With r2SCAN+rVV10, we obtain for the 119Sn Mössbauer effect in La3SnSb2 in No. 71 a Sn isomer shift δ (vs. CaSnO3 or SnO2) of 2.15 mm/s, a QS(Sn) of -0.89 mm/s, a V_zz at the Sn nucleus of 9.78 ×10²¹ V/m² and a (V_xx − V_yy)/V_zz at the Sn site of 0.81. Calculations on the 119Sn Mössbauer effect in Mg2SnS4 in No. 91 with r²SCAN yield a Sn isomer shift δ (vs. CaSnO3 or SnO2) of 1.06 mm/s, a QS(Sn) of -0.16 mm/s, a V_zz at the Sn nucleus of 1.73 ×10²¹ V/m² and a (V_xx − V_yy)/V_zz at the Sn site of 0.82. Calculations on the 119Sn Mössbauer effect in Pb3SnBr6Cl2 in No. 12 with r2SCAN+rVV10 yield a Sn isomer shift δ (vs. CaSnO3 or SnO2) of 4.24 mm/s, a QS(Sn) of -0.11 mm/s, a V_zz at the Sn nucleus of 1.29 ×10²¹ V/m² and a (V_xx − V_yy)/V_zz at the Sn site of 0.49. Calculations on the 119Sn Mössbauer effect in La2In3Sn in No. 25 with r²SCAN yield a Sn isomer shift δ (vs. CaSnO3 or SnO2) of 1.76 mm/s, a QS(Sn) of 0.95 mm/s, a V_zz at the Sn nucleus of -11.5 ×10²¹ V/m² and a (V_xx − V_yy)/V_zz at the Sn site of 0.14. Calculations on the 119Sn Mössbauer spectrum of Au4In3Sn in I4/mmm with r²SCAN yield a Sn isomer shift δ (vs. CaSnO3 or SnO2) of 2.36 mm/s. With r²SCAN, we obtain for the 119Sn Mössbauer effect in Ce3NiPt2Pb2Sn in No. 38 a Sn isomer shift δ (vs. CaSnO3 or SnO2) of 1.82 mm/s, a QS(Sn) of 0.74 mm/s, a V_zz at the Sn nucleus of -8.06 ×10²¹ V/m² and a (V_xx − V_yy)/V_zz at the Sn site of 0.82. With r2SCAN+rVV10, we obtain for the 119Sn Mössbauer spectrum of KSnAsS5 in Pbam a Sn isomer shift δ (vs. CaSnO3 or SnO2) of 1.33 mm/s, a QS(Sn) of -0.18 mm/s, a V_zz at the Sn nucleus of 2.09 ×10²¹ V/m² and a (V_xx − V_yy)/V_zz at the Sn site of 0.30. Calculations on the 119Sn Mössbauer effect in CaIn6Sn in No. 123 with r²SCAN yield a Sn isomer shift δ (vs. CaSnO3 or SnO2) of 2.89 mm/s, a QS(Sn) of 0.36 mm/s, a V_zz at the Sn nucleus of -4.34 ×10²¹ V/m² and a (V_xx − V_yy)/V_zz at the Sn site of 0.00. Calculations on the 119Sn Mössbauer effect in Ba5SnTe6 in No. 12 with r2SCAN+rVV10 yield a Sn isomer shift δ (vs. CaSnO3 or SnO2) of 3.83 mm/s, a QS(Sn) of 0.01 mm/s, a V_zz at the Sn nucleus of -0.128 ×10²¹ V/m² and a (V_xx − V_yy)/V_zz at the Sn site of 0.25. Calculations on the 119Sn Mössbauer effect in La2Rh3Sn in No. 166 with r²SCAN yield a Sn isomer shift δ (vs. CaSnO3 or SnO2) of 1.46 mm/s, a QS(Sn) of 0.53 mm/s, a V_zz at the Sn nucleus of -6.43 ×10²¹ V/m² and a (V_xx − V_yy)/V_zz at the Sn site of 0.00. Calculations on the 119Sn Mössbauer effect in Zr6AlSn in No. 187 with r²SCAN yield a Sn isomer shift δ (vs. CaSnO3 or SnO2) of 1.51 mm/s, a QS(Sn) of 0.02 mm/s, a V_zz at the Sn nucleus of -0.29 ×10²¹ V/m² and a (V_xx − V_yy)/V_zz at the Sn site of 0.00.